DFT (r2SCAN) gives AmVS3 (Pnma) a volume of 19.0 Å³/atom.

SevenNet-l3i5 (machine-learned potential) predicts that Y2BiO2 (I4/mmm) (biaxially strained by -2.4% in the (100) plane) has a lowest optical phonon at the zone centre (negative if imaginary) of 62.43 cm⁻¹.

DFT (r2SCAN) gives Er2Cu2In (P4/mbm) (remark: metallic, and in good metals electrons carry most of the heat) a bulk over shear modulus of 2.21, a longitudinal sound speed of 3.73 km/s, a transverse sound speed of 1.98 km/s, a mean sound speed of 2.22 km/s, a Debye temperature of 242 K and a minimum lattice thermal conductivity of 0.58 W/(m K).

DFT (PBEsol) predicts that Sc2SnN (R-3m) (remark: doubtful) has a Drude plasma energy (in the basal plane) of 4.766 eV, a Drude plasma energy (along c) of 2.046 eV and a resistivity times mean free path, ρλ (along c) of 59.12 10⁻¹⁶ Ω m².

r²SCAN+rVV10 predicts that Rb2Mn3S4 (Ibam) has a hole mass (along a) of 1.6 m_e and a hole mass (along b) of 7.6 m_e.

DFT (r2SCAN) gives Ca2Rh2Sn (Immm) a plasma frequency of 4.59 eV, a rms Fermi velocity of 5.39 ×10⁵ m/s, a resistivity times mean free path of 13.6 ×10⁻¹⁶ Ω m², a lowest plasma frequency of 3.28 eV, a highest plasma frequency of 5.86 eV and a resistivity times mean free path along best axis of 9.42 ×10⁻¹⁶ Ω m².

r²SCAN with HSE06 band edges predicts that a sulfur-on-zinc antisite defect in ZnGa2S4 (P-42m) (under the most favorable growth conditions for the defect) (remark: further charges may be stable) has a formation energy with Fermi level at valence band top (charge +4) of 1.03 eV, a formation energy with Fermi level at valence band top (charge +3) of 0.48 eV, a formation energy with Fermi level at valence band top (charge +1) of 0.95 eV, a formation energy with Fermi level at valence band top (charge 0) of 1.84 eV, a formation energy with Fermi level at valence band top (charge -1) of 4.12 eV and a formation energy with Fermi level at valence band top (charge -2) of 6.32 eV.

r²SCAN+SOC predicts that ordered In0.5Ga2.5As2 (R3m) (remark: The undoped crystal's own electrons and holes change the coefficient by 10 μV/K or more up to 10²⁰ per cm³ at 300 K, up to 10²⁰ at 600 K and up to 10²⁰ at 900 K, and the second set's often at heavier doping and lower temperature too. Those values, of which some even have their sign reversed, hang on the overlap, and on giving electrons and holes the same relaxation time. r2SCAN can close a real gap. HSE06 gives these bands no gap) has a undoped Seebeck coefficient (a, 300 K) of -4 μV/K, a undoped Seebeck coefficient (a, 600 K) of -7 μV/K, a undoped Seebeck coefficient (a, 900 K) of -11 μV/K, a undoped Seebeck coefficient (c, 300 K) of 30 μV/K, a undoped Seebeck coefficient (c, 600 K) of 101 μV/K and a undoped Seebeck coefficient (c, 900 K) of 153 μV/K.

DFT (r2SCAN) gives a (0001)-oriented ZnAl5As6 surface (P31m) a surface energy of 0.92 J/m2.

DFT (r2SCAN) predicts that Fe2Pt9Zn (P4/mmm) has a mean Bader charge (Fe) of 1.06 e, a mean Bader charge (Pt) of -0.32 e and a mean Bader charge (Zn) of 0.79 e.

SCAN predicts that VGeAs (I4mm) has a volume of 14.4 Å³/atom.

DFT (r2SCAN) predicts that LiGaSeS (Cc) has a mean Bader charge (Li) of 0.88 e, a mean Bader charge (Ga) of 1.23 e, a mean Bader charge (Se) of -0.99 e and a mean Bader charge (S) of -1.12 e.

DFT (r2SCAN) gives Rb3TiF7 (P4/mbm) a field gradient Vzz (Ti) of 0.85 ×10²¹ V/m², a field gradient's asymmetry (Ti) of 0.66, a quadrupole coupling size (Ti) of 5.08 MHz and a highest NQR line (Ti) of 1.04 MHz.

PET-MAD-S 1.6 (machine-learned potential) gives V substituting for Ti in NiAs-type TiSe (P63/mmc) (1 in 18) a substitution energy of 1.35 eV.

r²SCAN shifted to the HSE06 gap predicts that AgTiO(PO4) (C2/c) has an onset of direct absorption at 1 per μm of 3.16 eV, a calculated onset above band gap of 0.09 eV, an onset of direct absorption at 10 per μm of 3.34 eV, a direct absorption at 589 nm of 0.00 per μm and an efficiency of an ideal solar cell 0.5 μm thick by direct absorption of 3.0 %.

DFT (r2SCAN) gives eakerite (Ca2Al2SnSi6O18(OH)2·2H2O) a distance to the next valence band of 0.00 eV.

r²SCAN shifted to the HSE06 gap predicts that B1 InN has a refractive index at long wavelengths of 2.81, an electronic permittivity of 7.89, a refractive index at 589 nm of 3.09, an onset of direct absorption at 1 per μm of 1.84 eV, a calculated onset above band gap of 0.88 eV and an onset of direct absorption at 10 per μm of 3.10 eV. As measured, InN (P63mc) has a refractive index of 2.93 (at 820 nm, carrier density above 1e20 cm-3). As measured, InN (wurtzite, P63mc) has an electronic permittivity of 8.4 (300 K).

HSE06+SOC gives n-type conduction in Ba2Ca2P2S (I4/mmm) a Seebeck coefficient at 600 K (doping 1e+18 per cm³) of -482 μV/K, a Seebeck coefficient at 600 K (doping 1e+19 per cm³) of -288 μV/K and a Seebeck coefficient at 600 K (doping 1e+20 per cm³) of -122 μV/K.

PBEsol+D3(BJ) predicts that KCdCO3Cl (P-6m2) has a volume of 15.8 Å³/atom.

DFT (r2SCAN) gives Ca3GeS4 (Pmm2) (remark: signs depend on the cell's orientation) an electrons' part of the Pockels coefficient (r51) of 11.7 pm/V, an electrons' part of the Pockels coefficient (r33) of 3.62 pm/V, an electrons' part of the Pockels coefficient (r13) of 9.85 pm/V, an electrons' part of the Pockels coefficient (r42) of 0.51 pm/V and an electrons' part of the Pockels coefficient (r23) of 0.56 pm/V.

DFT (r2SCAN) predicts that W2RuB2 (P4/mnc) has an energy of formation of -0.32 eV/atom.

hybrid DFT (HSE06) gives a neutral As interstitial in MoAs (P3m1) (36-atom cell) a density of states within about 0.4 eV of the Fermi level of 0.336 states/eV per atom.

r²SCAN+rVV10 gives P6/mmm YbSi2(11-20) on I-4 BPO4(100) (remark: this method failed a lab check: work of separation) a work of separation of 0.49 J/m².

r²SCAN+rVV10 predicts that CaLaTe2 (R-3m) (remark: metallic, and in good metals electrons carry most of the heat) has a bulk over shear modulus of 1.83, a longitudinal sound speed of 3.96 km/s, a transverse sound speed of 2.23 km/s, a mean sound speed of 2.48 km/s, a Debye temperature of 231 K and a minimum lattice thermal conductivity of 0.46 W/(m K).

DFT (r2SCAN) gives Sr2Pt3AlSi4 (P-4m2) a mean Bader basin volume (Sr) of 16.8 Å³, a mean Bader basin volume (Pt) of 25.6 Å³, a mean Bader basin volume (Al) of 8.4 Å³ and a mean Bader basin volume (Si) of 16.5 Å³.

hybrid DFT (HSE06) gives Cs3NaCd2F9 (P-3m1) a calculated gap of one spin of 7.03 eV.

r²SCAN with HSE06 band edges gives nitrogen on the selenium site in kesterite Cu2BeSnSe4 (under the most favorable growth conditions for the defect) a formation energy with Fermi level at valence band top (charge 0) of 2.82 eV and a formation energy with Fermi level at valence band top (charge -1) of 2.88 eV.

hybrid DFT (HSE06) predicts that C6H4CuN6O2 (P2_1/m) has a sizes of the largest moments within atomic spheres (Cu) of 0.73 μB.

DFT (r2SCAN) predicts that a neutral manganese monovacancy (14-fold site) in Mn4C (Pm-3m) (40-atom supercell) has a mean outward shift of the defect site's first shell of neighbours of -0.134 Å and a largest shift of a host atom of 0.152 Å.

r²SCAN with HSE06 band edges predicts that chlorine on the oxygen site in Ba2Zr7O16 (R-3) (Wyckoff site 18f, x = 0.01, y = 0.27, z = 0.96) (remark: further charges may be stable) has a transition level above valence band (+1/0) of 4.67 eV and a transition level below conduction band (+1/0) of 0.76 eV.

r²SCAN+DMFT at 600 K with a fixed double counting, paramagnetic gives Co2Ni4N (Cmmm) (double counting: fixed, bands: r2scan, kelvin: 600) a paramagnet's gap by DMFT of 0.0 eV.

HSE06+D3(BJ) gives MgTl2Te4 (R-3m) (remark: doubtful) a calculated band gap of 0.39 eV.